Computed values

- LiMnRhO4 in P4_122, #91, element: Li: r2SCAN+U mean binding energy of the Li 4.57 eV, mean voltage for removing all the Li 4.57 V, swelling with the Li, against the emptied crystal -0.3 %, energy above rivals with all the Li removed 175 meV per atom, largest strain on taking out all its Li 0.5 %
- Tl3CaCd2F9 in P-3m1, #164: r2SCAN meta-GGA calculated least direct gap with spin-orbit coupling 4.49 eV
- Se2S in C2, #5, at 600 K: r2SCAN+rVV10 frequency below which heat is carried (50%) 43 cm-1, frequency below which heat is carried (90%) 97 cm-1
- MgAs2Se4 in C2/m, #12: r2SCAN meta-GGA elastic constant (C46) 8.3 GPa
- SrCrF6 in R-3, #148: r2SCAN+U shear modulus 8.4 GPa, Young's modulus 20.9 GPa, Poisson ratio 0.24, density 3.53 g/cm³, hydrostatic bulk modulus 12.3 GPa, universal anisotropy index 45
- Mn2Pt8P in P4/mmm: r2SCAN meta-GGA unscreened plasma energy of free electrons 4.58 eV, least unscreened plasma energy over polarisations 4.27 eV, plasmonic quality −ε1/ε2 at 633 nm 0.12, sunlight absorbed by an opaque piece 37 %, daylight through a 10 nm film 17 %, width of hyperbolic range 0.00 eV
- Cs2CuRhF6 in Fm-3m, #225: DFT (PBEsol) (remark: without LO-TO splitting) highest zone-center phonon frequency 402 cm-1
- Ti5W4Ir in P4/mmm, #123: DFT (PBEsol) bulk modulus 214 GPa
- NaBi2FeO6 in R3, #146: r2SCAN+U bulk over shear modulus 2.23, longitudinal sound speed 4.88 km/s, transverse sound speed 2.59 km/s, mean sound speed 2.89 km/s, Debye temperature 361 K, minimum lattice thermal conductivity 0.99 W/(m K)
- MnFeCo2 in P4/mmm: r2SCAN + SOC orbital moments (spins along c, Co) 0.050 μB, orbital moments (spins along a, Co) 0.049 μB
- Ca3Pd7Au2 in R-3m: r2SCAN meta-GGA reflectance (450 nm) 52 %, reflectance (550 nm) 59 %, reflectance (633 nm) 62 %, reflectance (650 nm) 63 %
- K3BaI4 in P6_3/mmc, #194: r2SCAN+rVV10 shifted to the HSE06 gap calculated onset above band gap 0.92 eV, onset of direct absorption at 10 per μm 1.80 eV, direct absorption at 589 nm 16 per μm, efficiency of an ideal solar cell 0.5 μm thick by direct absorption 3.7 %